Cd2ICl5 (C2) was studied in hybrid DFT (HSE06), where its B0 equals 2 GPa.
manganomanganic oxide (Mn3O4) (I4_1/amd, no. 141) was studied in r2SCAN+U, where its C11 equals 271 GPa, its C12 equals 84.5 GPa, its C13 equals 106 GPa, its C33 equals 169 GPa, its C44 equals 53.9 GPa and its C66 equals 24.8 GPa.
Y4SnSb2Se (P2/m) was studied in r2SCAN+rVV10, where its electric field gradient Vzz at Sn equals -2.22 ×10²¹ V/m², its η of the EFG at Sn equals 0.83, its electric field gradient Vzz at Se equals 2.34 ×10²¹ V/m² and its η of the EFG at Se equals 0.96.
Within HSE06+SOC, holes in Zr2Ni2GaBi (I-42d) is found to have a thermoelectric power (TEP) at 900 K with doping of 1e+18 per cubic centimetre of -144 uV/K, a thermoelectric power (TEP) at 900 K with doping of 1e+19 per cubic centimetre of 156 uV/K, a thermoelectric power (TEP) at 900 K with doping of 1e+20 per cubic centimetre of 346 uV/K and a thermoelectric power (TEP) at 900 K with doping of 1e+21 per cubic centimetre of 166 uV/K.
Na3AlCr2S6 (C2/m, no. 12) was studied in DFT (r2SCAN), where its unsigned quadrupole coupling constant (QCC) of Cr equals 2.50 MHz and its highest NQR transition frequency for Cr equals 1.25 MHz.
Ca3MgIn (Cmcm, no. 63) was studied in DFT (r2SCAN), where its C11 equals 59.7 GPa, its C12 equals 22.6 GPa, its C13 equals 1.6 GPa, its C22 equals 34.7 GPa, its C23 equals 22.2 GPa and its C33 equals 60.6 GPa.
tetragonal TiGa3(001) on a trigonal Sm2O2S(01-11) substrate was studied in r2SCAN+rVV10 with HSE06 band edges (remark: this method failed a lab check: a barrier's change between two metals on one substrate; 4f levels left out), where its Schottky barrier height for electrons equals 0.91 eV and its Schottky barrier height for holes equals 3.02 eV.
Li4Ce3YSe8 (R-3m, no. 166) was studied in DFT (r2SCAN), where its average Bader volume of Li equals 4.3 Å3, its average Bader volume of Ce equals 20.8 Å3, its average Bader volume of Y equals 15.4 Å3 and its average Bader volume of Se equals 38.0 Å3.
Within DFT (r2SCAN), TmMgIn (P-62m, no. 189) is found to have an electric field gradient Vzz at Mg of 0.24 ×10²¹ V/m², a η of the EFG at Mg of 0.10, an unsigned quadrupole coupling constant (QCC) of Mg of 1.17 MHz and a highest NQR transition frequency for Mg of 0.350 MHz.
KPbBiBr6 (P-31c, no. 163) was studied in r2SCAN+rVV10, where its n(K 3p) per atom summed over filled states equals 6.0, its potassium 3p band centre (filled states only, valence band top at zero) equals -12.09 eV, its n(Pb 6s) per atom summed over filled states equals 2.0, its lead 6s band centre (filled states only, valence band top at zero) equals -6.08 eV, its n(Pb 6p) per atom summed over filled states equals 1.3 and its n(Bi 6s) per atom summed over filled states equals 2.0.
Within DFT (r2SCAN), V2RhC (R-3m, no. 166) is found to have an electric field gradient Vzz at V of 0.63 ×10²¹ V/m², a η of the EFG at V of 0.00, an unsigned quadrupole coupling constant (QCC) of V of 0.797 MHz, a highest NQR transition frequency for V of 0.171 MHz, an electric field gradient Vzz at Rh of -0.28 ×10²¹ V/m² and a η of the EFG at Rh of 0.00.
A Te vacancy in Cu2MgSiTe4 (I-42m, no. 121) was studied in hybrid DFT (HSE06) (remark: further charges may be stable), where its (+2/+1) level relative to the valence band maximum equals 0.08 eV, its (+2/+1) level's depth below the conduction band minimum equals 1.48 eV, its (+1/0) level relative to the valence band maximum equals 0.22 eV and its (+1/0) level's depth below the conduction band minimum equals 1.34 eV.